Calculated properties

[r²SCAN] PNi2GaO6 [R3]: transverse speed of sound in a polycrystal = 3.881 km/s, elastic Debye temperature = 623.0 K
[r2SCAN+rVV10] CsEuAsS3 [P2_1/c]: site moments (Eu) = 6.82 μB